tetragonal LiAu5Al (P4/mmm) / DFT-r2SCAN / phonon-limited basal-plane resistivity at 300 K 9.037 μΩ·cm / ρ_ph(300 K) along c 9.297 μΩ·cm / electron-phonon coupling constant λ 0.389 / electron mean free path at 300 K 13.02 nm
hexagonal ZrNiZnAl (P-6m2) / DFT-r2SCAN / phonon-limited basal-plane resistivity at 300 K 33.75 μΩ·cm / ρ_ph(300 K) along c 46.81 μΩ·cm / electron-phonon coupling constant λ 0.263 / electron mean free path at 300 K 8.049 nm
Hf2TaN2 (R3m) / DFT-r2SCAN / phonon-limited basal-plane resistivity at 300 K 60.03 μΩ·cm / ρ_ph(300 K) along c 63.46 μΩ·cm / electron-phonon coupling constant λ 0.480 / electron mean free path at 300 K 4.713 nm
tetragonal Nb2AlMo (P4/mmm) / DFT-r2SCAN / phonon-limited basal-plane resistivity at 300 K 31.42 μΩ·cm / ρ_ph(300 K) along c 58.80 μΩ·cm / electron-phonon coupling constant λ 0.550 / electron mean free path at 300 K 3.666 nm
hexagonal Ti2P (P-62m) / DFT-PBEsol / phonon-limited basal-plane resistivity at 300 K 144.1 μΩ·cm / ρ_ph(300 K) along c 185.1 μΩ·cm / electron-phonon coupling constant λ 0.598 / electron mean free path at 300 K 1.930 nm
tetragonal BaMg2AgGa (I4mm), lattice parameters set to BaMg2InGa values / DFT-PBEsol / phonon-limited basal-plane resistivity at 300 K 58.84 μΩ·cm / ρ_ph(300 K) along c 51.57 μΩ·cm / electron-phonon coupling constant λ 0.846 / electron mean free path at 300 K 3.091 nm
γ-TiAl (P4/mmm) / DFT-PBEsol / phonon-limited basal-plane resistivity at 300 K 16.32 μΩ·cm / ρ_ph(300 K) along c 29.68 μΩ·cm / electron-phonon coupling constant λ 0.426 / electron mean free path at 300 K 5.170 nm; vs measured: TiAl (phase not stated): resistivity 48.5 μΩ cm (fused sample)
BaRh2Si (R-3m) / DFT-r2SCAN / phonon-limited basal-plane resistivity at 300 K 20.00 μΩ·cm / ρ_ph(300 K) along c 46.31 μΩ·cm / electron-phonon coupling constant λ 0.282 / electron mean free path at 300 K 8.422 nm
tetragonal WRuNi2 (P4/mmm) / DFT-r2SCAN / phonon-limited basal-plane resistivity at 300 K 20.75 μΩ·cm / ρ_ph(300 K) along c 18.66 μΩ·cm / electron-phonon coupling constant λ 0.335 / electron mean free path at 300 K 7.588 nm
tetragonal LaMg2Ag4 (I4/mmm) / DFT-r2SCAN / phonon-limited basal-plane resistivity at 300 K 20.67 μΩ·cm / ρ_ph(300 K) along c 17.66 μΩ·cm / electron-phonon coupling constant λ 0.418 / electron mean free path at 300 K 7.480 nm
V2SiSb3 (P-4m2), on the lattice of Ti2SiSb3 / DFT-PBEsol / phonon-limited basal-plane resistivity at 300 K 113.8 μΩ·cm / ρ_ph(300 K) along c 124.4 μΩ·cm / electron-phonon coupling constant λ 0.450 / electron mean free path at 300 K 2.404 nm
trigonal Au5Cu (P-3m1) / DFT-PBEsol / phonon-limited basal-plane resistivity at 300 K 2.695 μΩ·cm / ρ_ph(300 K) along c 3.391 μΩ·cm / electron-phonon coupling constant λ 0.183 / electron mean free path at 300 K 30.73 nm
Zr2InC MAX phase / DFT-r2SCAN / phonon-limited basal-plane resistivity at 300 K 11.03 μΩ·cm / ρ_ph(300 K) along c 62.82 μΩ·cm / electron-phonon coupling constant λ 0.179 / electron mean free path at 300 K 14.02 nm
hexagonal TaZn3 (P-6m2), lattice parameters set to TaAu3 values / DFT-r2SCAN / phonon-limited basal-plane resistivity at 300 K 30.68 μΩ·cm / ρ_ph(300 K) along c 88.44 μΩ·cm / electron-phonon coupling constant λ 1.241 / electron mean free path at 300 K 3.998 nm
tetragonal MoPt2Ag (P4/mmm) / DFT-PBEsol (remark: doubtful) / phonon-limited basal-plane resistivity at 300 K 12.03 μΩ·cm / ρ_ph(300 K) along c 12.57 μΩ·cm / electron-phonon coupling constant λ 0.349 / electron mean free path at 300 K 9.780 nm
tetragonal ZrMoRu (I4mm) / DFT-r2SCAN / phonon-limited basal-plane resistivity at 300 K 26.39 μΩ·cm / ρ_ph(300 K) along c 44.86 μΩ·cm / electron-phonon coupling constant λ 0.565 / electron mean free path at 300 K 4.860 nm